DFT results

Compound, Space group, Method, me* [m₀]
RbAg2ZnF5, Immm, DFT-r2SCAN, 0.49